Calculated properties

In experiments on Zn2GeO4 (R-3), the band gap is 4.68 eV and the density is 4.823 g/cm³ (R-3). We ran DFT-HSE06 on zinc germanate (Zn2GeO4) in R-3 and found that its computed lowest direct bandgap is 4.05 eV, its ρ is 4.72 g cm⁻³ and its energy relative to the most stable decomposition products is -47 meV/atom.
When Cu1 Hf2 Pt1 in P21/m is calculated with DFT-r2SCAN, the computed SOC-corrected band gap is 0.00 eV.